Computed values

Li3CmBi2 (P-3m1)
functional: DFT (r2SCAN)
formation energy with spin-orbit coupling: -0.740 eV/atom
states at Fermi level with spin-orbit coupling: 0.07 per eV per atom

LaCm4N5 (I4)
functional: DFT (r2SCAN)
formation energy with spin-orbit coupling: -1.550 eV/atom
states at Fermi level with spin-orbit coupling: 0.04 per eV per atom